DFT (r2SCAN) run on hexagonal SnCe (10-10) surface (P63/mmc), 11.3 Å slab finished: E_vac − EF = 2.47 eV
DFT (r2SCAN) run on iridarsenite (IrAs2) (P21/c) finished: magnetic moment = 0.00 μ_B/atom